Computed values

r2SCAN with HSE06 band edges run on CuNb13O33 (C2/m), Mg_Cu center (remark: further charges may be stable; By its imaginary polar vibration the perfect crystal would distort at 0 K, and these numbers are for the undistorted form) finished: transition level below conduction band (+1/0) = 0.00 eV
r2SCAN with HSE06 band edges run on kyanite (Al2SiO5) (P-1), N on O's site, site 2i at 0.26 0.5 0.72 finished: transition level below conduction band (+3/+2) = 7.63 eV, transition level above valence band (0/-1) = 3.30 eV, transition level below conduction band (0/-1) = 4.40 eV
r2SCAN with HSE06 band edges run on MgGe2O5 (P-1), N_O center, 2i site at (0.41, 0.2, 0.0) finished: transition level below conduction band (+3/+2) = 3.92 eV, transition level above valence band (+2/+1) = 0.98 eV, transition level below conduction band (+2/+1) = 3.68 eV, transition level above valence band (+1/0) = 1.73 eV, transition level below conduction band (+1/0) = 2.93 eV
r2SCAN with HSE06 band edges run on KTlO2 (R-3m), F_O center (remark: further charges may be stable) finished: transition level below conduction band (+1/0) = 0.03 eV
r2SCAN with HSE06 band edges run on CaBi2Ta2O9 (Cmc2_1), Mn_Ta center (remark: further charges may be stable) finished: transition level below conduction band (-2/-3) = 1.09 eV
DD-RSH-CAM run on Hg2P2O7·2H2O (P-1), Ag on Hg's site, site 2i at 0.19 0.23 0.02 finished: transition level below conduction band (+1/0) = 5.16 eV, transition level above valence band (0/-1) = 2.82 eV, transition level below conduction band (0/-1) = 3.06 eV
HSE run on ilmenite-type ZnGeO3 (R-3), Zn vacancy (remark: further charges may be stable) finished: transition level below conduction band (+3/+2) = 3.62 eV, transition level above valence band (+2/-2) = 1.31 eV, transition level below conduction band (+2/-2) = 3.11 eV
HSE run on Sr2GeO4 (Fddd), V_Ge center finished: transition level below conduction band (+3/+2) = 4.94 eV, transition level below conduction band (+2/+1) = 3.96 eV, transition level above valence band (+1/0) = 2.21 eV, transition level below conduction band (+1/0) = 3.02 eV
DD-RSH-CAM run on tetragonal rutile SnO2, Br_O center (remark: further charges may be stable) finished: transition level below conduction band (+1/0) = 0.03 eV
r2SCAN with HSE06 band edges run on Ca2BiGaO6 (P2_1/c), Tm_Ca center (remark: further charges may be stable; 4f levels left out) finished: transition level below conduction band (+1/0) = 0.02 eV
r2SCAN with HSE06 band edges run on Sr2Bi2O2S3 (C2/m), S on O's site (remark: further charges may be stable) finished: transition level below conduction band (+2/0) = 1.73 eV, transition level above valence band (0/-2) = 1.83 eV, transition level below conduction band (0/-2) = 0.25 eV
r2SCAN with HSE06 band edges run on Ba2InGaO5 (Imma), Mg_In center (remark: further charges may be stable) finished: transition level below conduction band (0/-1) = 2.39 eV
HSE run on InP, S_P center (remark: further charges may be stable) finished: transition level below conduction band (+1/0) = 0.00 eV; vs experiment: InP (F-43m): defect level below the conduction band = 7 meV (for S, donor)
r2SCAN with HSE06 band edges run on CdO (Fm-3m), Li on Cd's site (remark: further charges may be stable) finished: transition level below conduction band (+1/-1) = 0.82 eV
r2SCAN with HSE06 band edges run on fluorite CeO2, Fe_i center (remark: further charges may be stable) finished: transition level below conduction band (+4/+3) = 2.61 eV, transition level below conduction band (+3/+2) = 2.08 eV, transition level above valence band (+2/+1) = 1.92 eV, transition level below conduction band (+2/+1) = 1.59 eV
r2SCAN with HSE06 band edges run on double perovskite Ba2YSbO6, V_Y center finished: transition level below conduction band (-2/-3) = 4.46 eV
r2SCAN with HSE06 band edges run on ZnO, F_O center (remark: further charges may be stable) finished: transition level below conduction band (+1/0) = 0.03 eV
r2SCAN+rVV10 with HSE06 band edges run on ZrMo2O8 (C2/m), O_i center finished: transition level below conduction band (+4/+3) = 3.90 eV, transition level below conduction band (+3/+2) = 3.58 eV, transition level above valence band (+2/+1) = 0.96 eV, transition level below conduction band (+2/+1) = 3.33 eV
HSE run on GaN, S_N center (remark: further charges may be stable) finished: transition level below conduction band (+1/0) = 0.03 eV; vs experiment: GaN (P63mc): defect level below the conduction band = 48 meV (for S, donor, ion-implanted)
r2SCAN+rVV10 with HSE06 band edges run on β-SnSe (Cmcm), Br_Se center (remark: By its imaginary polar vibration the perfect crystal would distort at 0 K, and these numbers are for the undistorted form) finished: transition level below conduction band (+1/0) = 0.00 eV